Co2RuGa3 (space group P4/mmm) was studied in r²SCAN, where its E_above_hull equals 51 meV/atom, its cohesive energy per atom equals 4.28 eV per atom, its Fermi-level density of states equals 0.30 per eV per atom, its unrenormalized Sommerfeld coefficient γ0 equals 4.20 mJ/(mol K²) and its D_calc equals 9.59 g/cc.
ScNi5 (space group Cmmm) was studied in PBEsol+DMFT, where its coefficient of the T-linear term in the electronic heat capacity equals 34.272 mJ/(mol K²).
amorphous SiO2-doped HfO2 (9 mol% SiO2) was studied in r2SCAN+rVV10 (remark: a learned potential made the glass), where its vibrational entropy at 300 K equals 2.39 k_B per atom and its zero-point energy (ZPE) equals 70.7 meV/atom.
ordered Ti0.5Zr0.5WN2 (space group No. 38) was studied in PBEsol+DMFT, where its coefficient of the T-linear term in the electronic heat capacity equals 1.704 mJ/(mol K²).
the sodium silver osmium bromide NaAg2OsBr8 (space group No. 10) was studied in r2SCAN+rVV10, where its E_above_hull equals 19 meV/atom, its cohesive energy per atom equals 2.86 eV per atom, its Fermi-level density of states equals 0.29 per eV per atom, its unrenormalized Sommerfeld coefficient γ0 equals 8.4 mJ/(mol K²), its D_calc equals 5.43 g/cc and its ΔEf with SOC equals -0.537 eV per atom.
the yttrium nickel boride YNi3B2 (space group No. 191) was studied in PBEsol+DMFT, where its coefficient of the T-linear term in the electronic heat capacity equals 10.476 mJ/(mol K²).
Zr2FeIr2CoGa2 (space group No. 115) was studied in PBEsol+DMFT, where its coefficient of the T-linear term in the electronic heat capacity equals 23.488 mJ/(mol K²).
Within r²SCAN, NaBS2O8 (space group No. 13) is found to have a Cv(50 K) of 35 J/(mol K), a Cv(100 K) of 77 J/(mol K), a Cv(200 K) of 136 J/(mol K), a Cv(298 K) of 178 J/(mol K), a Cv(600 K) of 247 J/(mol K) and a Cv(1000 K) of 277 J/(mol K).